formula & space group & method & result \\
\hline
strontium magnesium oxide Sr$_{3}$MgO$_{4}$ & Pm-3m & SevenNet-0 (machine-learned potential) & unit cell volume 128.5 Å³; number of atoms in the cell 8; volume per atom 16.06 Å³ \\
lanthanum platinum copper germanide La$_{3}$Pt$_{2}$Cu$_{2}$Ge$_{4}$ & Immm & r2SCAN & unit cell volume 458.3 Å³; number of formula units Z 2; volume per atom 20.83 Å³ \\
In$_{4}$S$_{2}$Se$_{3}$ & C2/m & r²SCANh & unit cell volume 942.1 Å³; number of formula units Z 4 \\
K$_{4}$Kr$_{3}$Rb$_{2}$Te$_{3}$ & I4/mmm & r2SCAN & unit cell volume 933.6 Å³; number of formula units Z 2 \\
ZrIr intermetallic & Pm-3m & r²SCAN0 & unit cell volume 35.78 Å³; number of atoms in the cell 2; volume per atom 17.89 Å³ \\
ZrMoN2 & P-3m1 & RPBE & volume of the conventional unit cell 45.34 Å³; number of atoms in the cell 4 \\
C$_{3}$GeSi$_{2}$ & Cm & PET-OMat-S (machine-learned potential) & conventional cell volume (Z = 4) 264.9 Å³ \\
LuAuO2 & R-3m & r2SCAN & unit-cell volume (hexagonal axes) 189.1 Å³; number of atoms in the cell 12 \\
zirconium tantalum carbide Zr$_{3}$Ta$_{2}$C$_{5}$ & R-3m & PBE & unit cell volume (hexagonal axes, Z = 3) 366.9 Å³ \\
La$_{2}$Sc$_{4}$In$_{3}$Ga$_{3}$ intermetallic & I4/mmm & r2SCAN & volume of the unit cell 555.9 Å³; number of formula units Z 2; volume per atom 23.16 Å³ \\
sodium praseodymium iron hydride NaPrFeH$_{6}$ & P3m1 & r2SCAN & conventional cell volume 84.15 Å³; number of atoms in the cell 9 \\
scandium zirconium cobalt silicide ScZrCoSi$_{2}$ & C2/m & r2SCAN & unit cell volume 321.6 Å³; number of formula units Z 4 \\
antifluorite GeMg$_{2}$ & Fm-3m & HSEsol & volume of the conventional unit cell 255.0 Å³; number of formula units Z 4 \\
vanadium boride V$_{2}$B$_{5}$ & C2/m & r2SCAN & unit-cell volume (Z = 4) 213.4 Å³ \\
Ru3Pd3Al5Sn & Cmm2 & PBEsol & cell volume V 339.9 Å³; number of atoms in the cell 24 \\
La4Ni2In3 & P2/m & r2SCAN & unit cell volume 238.8 Å³; number of atoms in the cell 9 \\
tantalum ruthenium nickel silicide Ta$_{2}$RuNiSi$_{2}$ & R3m & PBEsol & conventional cell volume (hexagonal axes) 283.9 Å³; number of formula units Z 3; volume per atom 15.77 Å³ \\
Cd$_{4}$HgS$_{4}$Se & R3m & r²SCAN+D3(BJ) & unit-cell volume (hexagonal axes, 30 atoms) 773.2 Å³; volume per atom 25.77 Å³ \\
zinc beryllium nitride ZnBe$_{2}$N$_{2}$ & P-3m1 & PBEsol & unit cell volume 82.70 Å³; number of atoms in the cell 10 \\
calcium tin fluoride CaSnF$_{6}$ & P-31c & rev-vdW-DF2 & conventional cell volume 247.0 Å³; number of atoms in the cell 16 \\
La3BiO7 & Cmcm & r2SCAN & volume of the conventional unit cell (Z = 4) 703.6 Å³ \\
yttrium iron rhodium silicide YFeRhSi$_{2}$ & I-4m2 & r2SCAN & unit cell volume (10 atoms) 157.6 Å³ \\
wurtzite CdTe & - & PBE & unit cell volume 145.1 Å³; number of formula units Z 2 \\
LiZnP & F-43m & PET-MAD-S 1.6 (machine-learned potential) & conventional cell volume (Z = 4) 186.2 Å³; volume per atom 15.51 Å³ \\
barium cadmium sulfide BaCdS$_{2}$ & R-3m & r2SCAN & volume of the unit cell (hexagonal axes, Z = 3) 465.8 Å³; volume per atom 38.82 Å³ \\
KRhCd$_{3}$ intermetallic & Imma & r2SCAN & unit cell volume (20 atoms) 553.0 Å³ \\
C$_{10}$H$_{6}$Cl$_{6}$HgN$_{2}$ & P-4b2 & r²SCAN+rVV10 & volume of the conventional unit cell (Z = 2) 739.0 Å³ \\
Br$_{3}$ClLi$_{4}$ & Pm-3m & r2SCAN & unit cell volume 155.0 Å³; number of atoms in the cell 8 \\
YCo$_{5}$ intermetallic & P6/mmm & PBEsol & volume of the unit cell (6 atoms) 78.79 Å³; volume per atom 13.13 Å³ \\
MgCuO2 & P21/m, no. 11 & MACE-MPA-0 (machine-learned potential) & unit cell volume (Z = 4) 167.3 Å³ \\
scandium aluminum nitride Sc$_{2}$AlN$_{3}$ & P-3m1 & PBEsol & volume of the conventional unit cell 61.42 Å³; number of atoms in the cell 6; volume per atom 10.24 Å³ \\
zinc oxide ZnO & P6$_{3}$/mmc & r2SCAN & volume of the conventional unit cell 78.24 Å³; number of formula units Z 4 \\